HSE06+BSE gives cubic MgZrF6 a ground-state direct-exciton binding energy of 3.649 eV, an E_opt (first bright exciton) of 6.614 eV and a refractive index n at 589 nm with electron-hole interaction of 1.462.

HSE06+BSE predicts that CaCdMo2O8 (space group I-4) (at the lattice parameters of SrCaMo2O8) has a ground-state direct-exciton binding energy of 0.758 eV, a R at 589 nm of 13.68 % and a refractive index at 589 nm of 2.174.

HSE06+BSE gives PbF2 (space group Fm-3m) a ground-state direct-exciton binding energy of 0.818 eV and a refractive index n at 589 nm with electron-hole interaction of 2.022. In experiments on it, the refractive index is 1.818 (cubic, single crystal, at 400 nm).

HSE06+BSE predicts that K2NaI2Br (space group Immm) has a ground-state direct-exciton binding energy of 0.811 eV, an E_opt (first bright exciton) of 4.171 eV and a refractive index n at 589 nm with electron-hole interaction of 1.918.